DFT results

crystal  symmetry  method  remark  ΔE_mix vs. Pnnm PtO₂ and Pnnm SnO₂ [meV per atom]
Pt₃SnO₈  C2/m, No. 12  HSE06  doubtful: it includes the strain energy of another functional's geometry  8.347